Calculated properties

RbAgAlF6 [C2, no. 5] by DFT (LDA) => atomic volume 16 Å³ per atom
SnBr3 [R-3] by rev-vdW-DF2 => atomic volume 39 Å³ per atom
SrCuS2 [P4/nmm] by DFT (r2SCAN) => atomic volume 21 Å³ per atom
ordered In0.4Ga0.4Al0.2As0.4Sb0.6 [Cm, no. 8] by hybrid DFT (HSE06) => atomic volume 29 Å³ per atom
TiCu5 [F-43m, no. 216] by DFT (PBEsol) => atomic volume 12 Å³ per atom
SrNiTeO6 [P312, no. 149] by DFT (PBEsol) => atomic volume 13 Å³ per atom
Ba3SrTe2Br4 [Pm] by HSE06+D3(BJ) => atomic volume 39 Å³ per atom
TiIrPdAl [F-43m, no. 216] by DFT (r2SCAN) => atomic volume 15 Å³ per atom
TiFePd14 [P4/mmm] by DFT (r2SCAN) => atomic volume 15 Å³ per atom
BaCa2MgAu4 [R-3m, no. 166] by DFT (r2SCAN) => atomic volume 26 Å³ per atom
Ti2Co2SiGe [P21/m], 2 + 2 superlattice by DFT (PBEsol) => atomic volume 13 Å³ per atom
MgAl2SnO6 [R3, no. 146], +1.5% biaxial strain in the (0001) plane by DFT (LDA) => atomic volume 10 Å³ per atom